Al4 Cu2 Rh1 [Cmmm] | PET-OMat-S (machine-learned potential) | unit cell volume (14 atoms) 203.7 Å³
Mo3 Nb2 Ti1 [Amm2] | HSE12s | unit cell volume (12 atoms) 194.7 Å³
Ge2 Sb2 Sc5 [Cmce] | r²SCAN+rVV10 | unit cell volume 783.4 Å³ | number of formula units Z 4
Cd4STe3 [Cm] | PET-OMat-S (machine-learned potential) | unit cell volume 536.9 Å³ | number of formula units Z 2
HgZn3S3Se [P3m1] | r²SCAN | unit cell volume (8 atoms) 174.5 Å³ | volume per atom 21.82 Å³
Co1 Fe6 Ni2 Si3 [Imm2] | HSE12 | unit cell volume (24 atoms) 266.9 Å³ | volume per atom 11.12 Å³
In1 Mg1 Pt2 [Pmm2] | BLYP | unit cell volume (4 atoms) 72.69 Å³
Cu3 Nb1 O4 [P$\bar{4}$3m] | MACE-MPA-0+D3(BJ) (machine-learned potential) | unit cell volume 137.6 Å³ | number of formula units Z 1
Cr1 Hf1 Sb2 [P$\bar{3}$m1] | SevenNet-l3i5 (machine-learned potential) (remark: not the ground state) | unit cell volume (Z = 1) 89.03 Å³
Cu2 Mg3 Sn1 [P4/mmm] | r²SCAN | unit cell volume (6 atoms) 107.8 Å³
O4 Pu1 Rb3 [P2/c] | r²SCAN+U | unit cell volume (Z = 2) 318.7 Å³ | volume per atom 19.92 Å³
Hg1 Se1 Sn1 Te1 [R3m] | LDA | unit cell volume (hexagonal axes, Z = 3) 313.3 Å³
Nb5Si3 [I4/mcm] | vdW-DF3-opt2 | unit cell volume 513.3 Å³ | number of formula units Z 4 | volume per atom 16.04 Å³
mercuric chloride (HgCl$_{2}$) [I$\bar{4}$2d] | GGA-PBE | unit cell volume 440.0 Å³ | number of atoms in the cell 12 | volume per atom 36.66 Å³
germanium (Ge) [P4$_{2}$/mnm] | LDA | unit cell volume (12 atoms) 302.2 Å³
Br1 Ca1 Cs1 I3 Tl1 [Imm2] | LDA | unit cell volume (Z = 2) 570.5 Å³ | volume per atom 40.75 Å³
Mg1 O1 Te1 [R3] | GGA-PBE | unit cell volume (hexagonal axes) 633.4 Å³ | number of atoms in the cell 36
Cd1 Na6 Te4 [P6$_{3}$mc] | r²SCAN+rVV10 | unit cell volume 676.9 Å³ | number of formula units Z 2
Bi1 Rb1 Te2 [R$\bar{3}$m] | r²SCAN | unit cell volume (hexagonal axes) 470.8 Å³ | number of formula units Z 3
Ag1 Ba1 In1 Mg2 [I4mm] | r²SCAN | unit cell volume (Z = 2) 284.4 Å³
cubic strontium stannate [Pm$\bar{3}$m] | LDA | unit cell volume 65.34 Å³ | number of atoms in the cell 5
Ir1 Na2 O4 [C2/m] | MACE-MPA-0 (machine-learned potential) | unit cell volume 178.0 Å³ | number of formula units Z 2
Br4 Cl4 Ga1 P1 [P$\bar{4}$m2] | r²SCAN+D4 | unit cell volume 299.4 Å³ | number of atoms in the cell 10
As1 Ga1 In1 P1 [P$\bar{4}$m2] | HISS | unit cell volume 190.0 Å³ | number of formula units Z 2